## Ni1 O6 Ru1 Yb2 [No. 12]
r²SCAN+U results
total spin moment: 2.0 μB per formula unit

## Ca7 La2 O9 Sm2 [No. 139]
r²SCAN results
remark: 4f moments left out
total spin moment: 1.23 μB per formula unit